* monoclinic La3BiMn8O20 (Pm): r²SCAN+U formation energy -2.4 eV/atom
* rhombohedral Mg4Pt2Ag (R-3m): DFT (PBEsol) formation energy -0.6 eV/atom
* BaAg2S2 (P-3m1): PET-OMAD-S (machine-learned potential) formation energy -0.9 eV/atom
* LuCoZn (Imma): hybrid DFT (HSE06) formation energy 0.0 eV/atom
* orthorhombic Sc11Rh4Al9 (Cmmm): DFT (r2SCAN) formation energy -0.7 eV/atom
* monoclinic K2HSCl (P2_1/m): DFT-LDA formation energy -1.5 eV/atom
* monoclinic Co2Ni3 (C2/m): MS0 (remark: doubtful: it includes the strain energy of another functional's geometry) formation energy -0.1 eV/atom
* tetragonal BaGe2As2 (P4_2mc): r²SCAN+rVV10 formation energy -0.6 eV/atom
* YVO4 (I41/amd): r²SCAN+rVV10 formation energy -3.3 eV/atom
* scheelite-type LiHoF4: DFT (r2SCAN) formation energy -4.1 eV/atom
* monoclinic YScHf2As4 (P2/m): DFT (r2SCAN) formation energy -1.4 eV/atom
* 1T-SnSe2 (P-3m1): hybrid DFT (HSE06) formation energy -0.4 eV/atom [experiment: formation enthalpy = -124.7 kJ/mol (298 K)]